Simulation summary

[r²SCAN+rVV10 with HSE06 band edges] HgCd3Te4 [P-43m], Fe on Cd's site: no. of unpaired e⁻ (charge +1) = 5, no. of unpaired e⁻ (charge 0) = 4
[r²SCAN+rVV10 with HSE06 band edges] Cd4Te3Se [Pmm2, No. 25], native tellurium interstitial: no. of unpaired e⁻ (charge +2) = 0.00, no. of unpaired e⁻ (charge +1) = 1, no. of unpaired e⁻ (charge 0) = 0.00
[r²SCAN with HSE06 band edges] C-type Y2O3, palladium in an interstitial position (remark: further charges may be stable): no. of unpaired e⁻ (charge +4) = 0.00, no. of unpaired e⁻ (charge +3) = 1, no. of unpaired e⁻ (charge +2) = 0.00, no. of unpaired e⁻ (charge +1) = 1, no. of unpaired e⁻ (charge 0) = 0.00, no. of unpaired e⁻ (charge -2) = 0.00
[r²SCAN with HSE06 band edges] ScYO3 [Ibca, No. 73], magnesium-for-yttrium substitution, site 8e at 0 0.25 0.04 (remark: further charges may be stable): no. of unpaired e⁻ (charge +1) = 0.00, no. of unpaired e⁻ (charge 0) = 1, no. of unpaired e⁻ (charge -1) = 0.00